Calculated properties

## cubic ordered Ba0.25Sr0.75Te (Pm-3m), at a temperature of 600 K
r2SCAN+rVV10 results
Λ_median of heat-carrying phonons: 15 nm
median phonon group velocity (heat-carrying modes): 1.7 km/s
median phonon lifetime (heat-carrying modes): 7.5 ps

## CuSnIrS4 (Imma), at 600 K
r²SCAN results
Λ_median of heat-carrying phonons: 40 nm
median phonon group velocity (heat-carrying modes): 2.6 km/s
median phonon lifetime (heat-carrying modes): 15 ps

## columbite-type NiV2O6, at a temperature of 300 K
r2SCAN+U results
Λ_median of heat-carrying phonons: 28 nm
median phonon group velocity (heat-carrying modes): 3.7 km/s
median phonon lifetime (heat-carrying modes): 6.2 ps

## tetragonal CdBeO2 (I-42d), at a temperature of 300 K
r²SCAN results
Λ_median of heat-carrying phonons: 70 nm
median phonon group velocity (heat-carrying modes): 2.9 km/s
median phonon lifetime (heat-carrying modes): 19 ps

## CaLa2PdO6 (P21/c), at 300 K
r²SCAN results
Λ_median of heat-carrying phonons: 44 nm
median phonon group velocity (heat-carrying modes): 2.9 km/s
median phonon lifetime (heat-carrying modes): 11 ps

## Nb2FePtSn2 (I-42d), at 300 K
r²SCAN results
Λ_median of heat-carrying phonons: 82 nm
median phonon group velocity (heat-carrying modes): 2.5 km/s
median phonon lifetime (heat-carrying modes): 25 ps

## monoclinic Mg2Ta2VO8 (C2/c), at a temperature of 600 K
r2SCAN+U results
Λ_median of heat-carrying phonons: 20 nm
median phonon group velocity (heat-carrying modes): 2.8 km/s
median phonon lifetime (heat-carrying modes): 6.8 ps

## trigonal Ba3MgSi2O8 (P-3), at a temperature of 300 K
r²SCAN results
Λ_median of heat-carrying phonons: 1.3 nm
median phonon group velocity (heat-carrying modes): 1.8 km/s
median phonon lifetime (heat-carrying modes): 0.97 ps

## hexagonal Ti2AlN (P6_3/mmc), at a temperature of 600 K
r²SCAN results
Λ_median of heat-carrying phonons: 22 nm
median phonon group velocity (heat-carrying modes): 3.8 km/s
median phonon lifetime (heat-carrying modes): 5.6 ps

## Ca4Ta2O9 (P-3c1), at 600 K
r²SCAN results
Λ_median of heat-carrying phonons: 19 nm
median phonon group velocity (heat-carrying modes): 2.9 km/s
median phonon lifetime (heat-carrying modes): 6.0 ps

## rhombohedral PaOI2 (R3m), at a temperature of 300 K
r2SCAN+rVV10 results
Λ_median of heat-carrying phonons: 27 nm
median phonon group velocity (heat-carrying modes): 1.9 km/s
median phonon lifetime (heat-carrying modes): 14 ps

## triclinic GaPSeS3 (P1), at a temperature of 600 K
r²SCAN results
Λ_median of heat-carrying phonons: 25 nm
median phonon group velocity (heat-carrying modes): 2.3 km/s
median phonon lifetime (heat-carrying modes): 9.8 ps

## rhombohedral Sm4Ge3S12 (R3c), at a temperature of 300 K
r²SCAN results
Λ_median of heat-carrying phonons: 3.9 nm
median phonon group velocity (heat-carrying modes): 1.6 km/s
median phonon lifetime (heat-carrying modes): 2.5 ps

## trigonal Ti3O (P-31c), at a temperature of 300 K
r²SCAN results
Λ_median of heat-carrying phonons: 45 nm
median phonon group velocity (heat-carrying modes): 4.1 km/s
median phonon lifetime (heat-carrying modes): 11 ps

## δ-GaSe, at a temperature of 300 K
r2SCAN+rVV10 results
Λ_median of heat-carrying phonons: 120 nm
median phonon group velocity (heat-carrying modes): 2.1 km/s
median phonon lifetime (heat-carrying modes): 47 ps

## orthorhombic Cd3BeO4 (Pmn2_1), at a temperature of 600 K
r²SCAN results
Λ_median of heat-carrying phonons: 13 nm
median phonon group velocity (heat-carrying modes): 1.9 km/s
median phonon lifetime (heat-carrying modes): 6.1 ps

## Tl2Nb6VCl18 (R-3), at 300 K
r2SCAN+U results
Λ_median of heat-carrying phonons: 1.6 nm
median phonon group velocity (heat-carrying modes): 0.88 km/s
median phonon lifetime (heat-carrying modes): 2.4 ps

## monoclinic ordered AgAlSe1.5S0.5 (C2), at a temperature of 300 K
r²SCAN results
Λ_median of heat-carrying phonons: 4.5 nm
median phonon group velocity (heat-carrying modes): 1.4 km/s
median phonon lifetime (heat-carrying modes): 3.8 ps

## HgAl2S4 (I-4), at 300 K
r²SCAN results
Λ_median of heat-carrying phonons: 68 nm
median phonon group velocity (heat-carrying modes): 2.0 km/s
median phonon lifetime (heat-carrying modes): 36 ps

## orthorhombic YCrO3, at a temperature of 600 K
r2SCAN+U results
Λ_median of heat-carrying phonons: 27 nm
median phonon group velocity (heat-carrying modes): 3.8 km/s
median phonon lifetime (heat-carrying modes): 5.9 ps

## anorpiment (As2S3), at a temperature of 300 K
r2SCAN+rVV10 results
Λ_median of heat-carrying phonons: 15 nm
median phonon group velocity (heat-carrying modes): 1.7 km/s
median phonon lifetime (heat-carrying modes): 8.2 ps

## monoclinic Y2MnScS6 (P2_1/c), at a temperature of 600 K
r²SCAN results
Λ_median of heat-carrying phonons: 5.5 nm
median phonon group velocity (heat-carrying modes): 2.5 km/s
median phonon lifetime (heat-carrying modes): 2.0 ps

## TbTaO4 (P2/c), at 600 K
r²SCAN results
Λ_median of heat-carrying phonons: 12 nm
median phonon group velocity (heat-carrying modes): 2.8 km/s
median phonon lifetime (heat-carrying modes): 4.2 ps

## rhombohedral Na2TeBr6 (R-3), at a temperature of 300 K
r2SCAN+rVV10 results
Λ_median of heat-carrying phonons: 7.3 nm
median phonon group velocity (heat-carrying modes): 1.2 km/s
median phonon lifetime (heat-carrying modes): 6.2 ps